Computed values

## SrMgPd₂Ga [I-4m2, #119]
r2SCAN meta-GGA results
abs. cross section per particle volume (small sphere in water, 400–700 nm): 30 μm²/μm³
abs. cross section per particle volume (small sphere in water, 700–1350 nm): 3.9 μm²/μm³

## LiScTe₂ [P-3m1, #164]
GGA-PBEsol results
remark: doubtful
one-third of the trace of the high-frequency dielectric tensor: 12.50
directionally averaged long-wavelength refractive index: 3.535

## La₃CI₅ [P-1, #2]
r2SCAN+rVV10 results
elastic modulus c11: 35.7 GPa
elastic modulus c12: 10.8 GPa
elastic modulus c13: 9.8 GPa
elastic modulus c22: 45.0 GPa
elastic modulus c23: 11.4 GPa
elastic modulus c33: 39.9 GPa

## Y₃PdPt₂Sn₃ [P-62m, #189]
r2SCAN meta-GGA results
ε_2^inter(3 eV): 17
ε_2^inter(5 eV): 7.8

## CePd₂Al₂ [P4/nmm, #129]
r2SCAN meta-GGA results
mass per unit volume: 7.01 g/cc

## white tin (Sn), -2.4% uniaxial strain along [100]
HSE06 hybrid DFT results
minimum optical phonon frequency ω_min at the Γ point (imaginary modes negative): 48.02 cm⁻¹

## ordered Mg₀.₇₅Hg₀.₂₅O [Cmmm, #65], electrons in the conduction band
r2SCAN + spin-orbit coupling results
(PF/τ)_max (300 K): 2.1 ×10¹⁰ W/(m K² s)
(PF/τ)_max (600 K): 5.8 ×10¹⁰ W/(m K² s)
(PF/τ)_max (900 K): 10 ×10¹⁰ W/(m K² s)

## Sr₂Al₃Ge [Pmm2, #25]
r2SCAN meta-GGA results
Ge-site V_zz: -1.77 ×10²¹ V/m²
quadrupole asymmetry parameter for germanium: 0.75
Ge quadrupolar coupling magnitude: 8.39 MHz
highest nuclear quadrupole resonance frequency of germanium: 1.33 MHz

## infinite-layer CaCuO₂, at 600 K
r2SCAN meta-GGA results
force from third-order IFCs as % of that from second-order IFCs at classical thermal displacements: 25
percentage share of four-phonon interactions in the scattering of heat-conducting phonons: 23
percentage of lattice thermal conductivity from wave-like tunnelling: 10

## Rb₂Ho₂HfS₆ [C2/m, #12]
r2SCAN+rVV10 results
electron effective mass along [010]: 0.38 m_0
electron eff. mass (15° off the (100) normal): 0.81 m_0
conduction-band effective mass at 15° from the c axis: 1.6 m_0

## Sr₇Hf(BO₃)₆ [R-3, #148], Gd substitutional on Sr, site 3a at 0 0 0
r2SCAN with HSE06 band edges results
number of unpaired electrons outside 4f shells in charge state +1: 0.00
number of unpaired electrons outside 4f shells in charge state 0: 1
number of unpaired electrons outside 4f shells in charge state -1: 0.00

## CaNbO3 [I4/mcm]
HSE06 hybrid DFT results
ΔH_f: -2.8 eV per atom

## K₆Au₂HgO₂ [Fd-3m, #227]
r2SCAN+rVV10 results
average volume per atom: 27 Å3/atom

## Sn2V2SSe7 [P3m1]
rev-vdW-DF2 results
ΔH_f: -0.3 eV per atom

## V₆ZnGa₂ [P-1, #2]
r2SCAN meta-GGA results
elastic modulus c11: 209 GPa
elastic modulus c12: 58.4 GPa
elastic modulus c13: 62.3 GPa
elastic modulus c22: 222 GPa
elastic modulus c23: 81.2 GPa
elastic modulus c33: 262 GPa

## Ba₂Y₂LiCuSe₆ [Pm, #6]
AM05 results
remark: doubtful: it includes the strain energy of another functional's geometry
ΔH_f: -1.7 eV per atom

## Sr2Ta5O9 [P4/mmm]
r2SCAN meta-GGA results
bare Drude plasma energy: 3.18 eV
smallest principal Drude plasma energy ħω_p: 1.10 eV
ħω of the lowest plasmon: 0.98 eV
interband transition threshold: 0.91 eV
width of the transparent region above the plasmon frequency: 0.00 eV
solar absorptivity of the opaque material: 63 %

## ordered Cd₀.₅Zn₀.₅Se(001) surface [P-4m2, #115], top layer half a layer of Cd, then Se
r2SCAN+rVV10 results
half the trace of the surface stress tensor (tensile positive): 0.1 N/m

## vertical bismuth tellurobromide/phosphorene heterostructure of monolayers
HSE06 with r2SCAN's spin-orbit shift results
remark: unreliable, as it has next to no gap
calculated band gap E_g of phosphorene: 1.55 eV

## Rb₂KCrH₆ [Fm-3m, #225]
r2SCAN shifted to the HSE06 gap results
direct optical absorption onset E_onset at 10 μm⁻¹: 6.16 eV
α_dir(589 nm): 0.00 per μm
ideal solar cell efficiency for a 0.5 μm thick absorber with direct absorption only: 0.0 %

## Hf₂TiPt [P4/mmm, #123]
r2SCAN meta-GGA results
per-atom electron population of the occupied Hf(5d) states: 3.0
hafnium 5d band centre (filled states only, Fermi level at zero): -2.24 eV
per-atom electron population of the occupied Ti(3d) states: 2.9
titanium 3d band centre (filled states only, Fermi level at zero): -1.16 eV
per-atom electron population of the occupied Pt(5d) states: 8.9
platinum 5d band centre (filled states only, Fermi level at zero): -4.24 eV

## Ni₂HfGeO₆ [R3, #146], at 600 K
r2SCAN+U results
force from third-order IFCs as % of that from second-order IFCs at classical thermal displacements: 20
percentage share of four-phonon interactions in the scattering of heat-conducting phonons: 6
percentage of lattice thermal conductivity from wave-like tunnelling: 9

## MgBeO₂(103) surface [I-42d, #122]
r2SCAN meta-GGA results
surface energy: 1.6 J m⁻²

## Na₃CeF₈ [Pm-3m, #221]
r2SCAN meta-GGA results
calculated bandgap energy: 0.0 eV